First-principles data

r²SCAN run on LiGa₆As₉ [#216] finished: unit cell volume = 1464 Å³, number of formula units Z = 4
LDA run on InAl₃P₃As [#25] finished: cell volume V (8 atoms) = 173.6 Å³
r²SCAN+rVV10 run on Ca₃MgSe₄ [#65] finished: volume of the conventional unit cell = 390.9 Å³, number of formula units Z = 2
PBEsol run on InGaTe2 [I4/mcm] finished: unit cell volume = 455.9 Å³, number of formula units Z = 4
r²SCAN run on AgCdAuGeTe₄ [#82] finished: cell volume = 511.2 Å³, number of formula units Z = 2
r²SCAN run on Li₂CuAl [#216] finished: unit cell volume (16 atoms) = 217.9 Å³
MACE-MPA-0 (machine-learned potential) run on AgGa₂AsSe₂ [#119] finished: conventional cell volume = 303.1 Å³, number of formula units Z = 2
PET-MAD-S 1.6 (machine-learned potential) run on SiGe [C2/m] finished: unit cell volume (16 atoms) = 342.3 Å³
r²SCAN run on LiZrCoPb [#216] finished: unit cell volume (Z = 4) = 255.8 Å³, volume per atom = 15.99 Å³
MACE-MPA-0 (machine-learned potential) run on YSb2 [P4/nmm] finished: unit cell volume = 168.8 Å³, number of formula units Z = 2
GFN1-xTB (tight binding) run on Al₄NAs₃ [#160] finished: unit cell volume (hexagonal axes, 24 atoms) = 461.5 Å³
r²SCAN run on smithsonite (zinc carbonate) [#167] finished: conventional cell volume (hexagonal axes) = 281.4 Å³, number of formula units Z = 6
rMS-RPBEl run on ZnPt₂In [#25] finished: conventional cell volume = 63.89 Å³, number of atoms in the cell = 4
r²SCAN run on Ti₄Mo₃ [#8] finished: cell volume V = 226.2 Å³, number of formula units Z = 2
SevenNet-0 (machine-learned potential) run on MgZnSSe [#160] finished: unit cell volume (hexagonal axes) = 561.6 Å³, number of formula units Z = 6
r²SCAN run on HfZrTi4N6 [C2/m] finished: unit-cell volume (24 atoms) = 249.0 Å³
revPBE run on Eu₃Sb₄S₉ [#62] (remark: it relaxed far from the starting structure) finished: unit cell volume = 1695 Å³, number of atoms in the cell = 64, volume per atom = 26.48 Å³
r²SCAN+rVV10 run on SrFeSn2Ge [I4mm] finished: conventional cell volume = 233.1 Å³, number of atoms in the cell = 10
PET-OMat-S (machine-learned potential) run on AcSCl [#216] finished: conventional cell volume (12 atoms) = 351.8 Å³
PBEsol run on Fe4Pd3Ni [C2/m] finished: cell volume V (16 atoms) = 202.8 Å³, volume per atom = 12.68 Å³
r²SCAN run on Rb₃BAs₂ [#15] finished: cell volume (24 atoms) = 836.9 Å³, volume per atom = 34.87 Å³
LDA run on alpha-TiNBr [Pmmn] finished: conventional cell volume (Z = 2) = 101.9 Å³, volume per atom = 16.98 Å³
PBE run on Pb₄SSeTe₂ [#6] finished: conventional cell volume (8 atoms) = 262.2 Å³, volume per atom = 32.77 Å³
PET-MAD-S 1.6+D3(BJ) (machine-learned potential) run on Cd₃ZnS₄ [#160] finished: volume of the conventional unit cell (hexagonal axes) = 563.7 Å³, number of formula units Z = 3